First-principles data

CrNScV2 [P4/mmm] by DFT-r2SCAN (remark: doubtful: the cells may be in different spin or electronic states, so their differences needn't come from the stated change) → volume of the conventional unit cell 63.29 Å³, number of formula units Z 1, volume per atom 12.66 Å³
Ba2HfSnO6 [Fm-3m] by r²SCAN+rVV10 → volume of the unit cell 567.6 Å³, number of formula units Z 4, volume per atom 14.19 Å³
HfZrC2 [Imma] by DFT-PBEsol → cell volume V 399.3 Å³, number of formula units Z 8
TaTeTi [P4/nmm] by r²SCAN+D3(BJ) → volume of the unit cell (Z = 2) 125.4 Å³